compound  symmetry  theory  C24 [GPa]  C25 [GPa]  C26 [GPa]  C34 [GPa]  C35 [GPa]  C36 [GPa]
triclinic Zn2MnTaO6  No. 1  r2SCAN+U  24.3  -5.9  12.2  27.9  -13.7  2.0